When TaCo2Al5 (space group I4/mmm) is calculated with DFT (r2SCAN), the states at Fermi level with spin-orbit coupling is 0.14 per eV per atom and the cohesive energy with spin-orbit coupling is 4.77 eV/atom.
We ran hybrid DFT (HSE06) on Np2H4S (space group R-3m) and found that its computed band gap is 1.9 eV.
We ran HSE06+SOC on holes in La3YO6 (space group Ia-3) and found that its highest power factor over relaxation time (300 K) is 3.7 ×10¹⁰ W/(m K² s), its highest power factor over relaxation time (600 K) is 6.4 ×10¹⁰ W/(m K² s) and its highest power factor over relaxation time (900 K) is 8.0 ×10¹⁰ W/(m K² s).
We ran r2SCAN+rVV10 on C4H2CsN3O4 (space group P2_1/c) and found that its hole mass (along b) is 4.6 m_e and its hole mass (along [101]) is 18 m_e.